Simulation summary

Pb1 Se2 Te3 Zn4 (space group R3m) was studied in PET-MAD-S 1.6+D3(BJ) (machine-learned potential), where its lowest ω_opt(Γ) (< 0 if imaginary) equals -42.58 cm⁻¹.